Se (space group C2/c), at 4 GPa by PBEsol+D3 (remark: doubtful: the gap is so narrow that the bands may be inverted) → CBM effective mass 0.18 mₑ
Ca2SnTe3 (space group P-3m1) by r2SCAN (remark: doubtful) → CBM effective mass 0.26 mₑ
CH6CaN2O10Re2 (space group P-1) by r2SCAN+rVV10 → CBM effective mass 19.00 mₑ
RbMnSb (space group P4/nmm) by HSE06 → CBM effective mass 0.28 mₑ
Pb2Zn2S3Te (space group Pm) by r2SCAN (remark: doubtful) → CBM effective mass 0.48 mₑ
C22H26Br2N2O2 (space group P-1) by r2SCAN+rVV10 → CBM effective mass 5.30 mₑ
FrNiNbO2F4 (space group C2) by r2SCAN+U → CBM effective mass 2.00 mₑ
CsInGeCl6 (space group P312) by r2SCAN+rVV10 → CBM effective mass 1.20 mₑ
MnPtO3 (space group R-3) by vdW-DF2 → CBM effective mass 2.29 mₑ
SrLaON (space group Pbcm) by r2SCAN → CBM effective mass 0.64 mₑ
LiY5Se8 (space group F-43m) by r2SCAN+rVV10 → CBM effective mass 0.54 mₑ
Sr3In(BO3)3 (space group R-3) by r2SCAN → CBM effective mass 0.62 mₑ